crystal; symmetry; system; theory; remark; result
intermetallic Ta3VRu; C2/m; -; r²SCAN; -; elastic constant C46 -2.0 GPa
intermetallic AuGaSn; Cmc2_1; -; r²SCAN; -; "nearest-neighbour Au–Ga distance 2.60 Å; nearest-neighbour Au–Sn distance 2.76 Å"
Pb5I2F8; R3m; -; r2SCAN and r2SCAN+rVV10; has imaginary modes; "ε_inf 4.42; refraction index 2.10; refractive index anisotropy (Δn) 0.034; reflectance in the transparent region below the gap 0.126; α_el 37.9 Å³ per formula unit; highest longitudinal-optic (LO) polar mode frequency 402 cm⁻¹"
ScGeTaO6; P4_2nm; -; r²SCAN; -; "mean atoms-in-molecules (AIM) basin volume for Sc 8.3 Å^3; mean atoms-in-molecules (AIM) basin volume for Ge 6.1 Å^3; mean atoms-in-molecules (AIM) basin volume for Ta 9.0 Å^3; mean atoms-in-molecules (AIM) basin volume for O 12.5 Å^3"
LaYO2(CN2); P3m1; -; HSE06; -; "calculated lowest direct bandgap 5.14 eV; calculated E_g^SOC 5.09 eV"
B1 barium oxide; -; +0.8% [001] uniaxial strain; r²SCAN; -; lowest zone-center optical phonon frequency (negative if imaginary) 79.53 cm⁻¹
LaAuS2; Pmma; -; GGA-PBEsol; -; lowest zone-center optical phonon frequency (negative if imaginary) 26.37 cm⁻¹
barium dodecahydro-closo-dodecaborate; P31c; -; r²SCAN; signs depend on the cell's orientation; "electronic part of the linear electro-optic coefficient r33 -2.09 pm/V; electronic part of the linear electro-optic coefficient r51 1.04 pm/V; electronic part of the linear electro-optic coefficient r13 1.05 pm/V; electronic part of the linear electro-optic coefficient r11 -0.04 pm/V"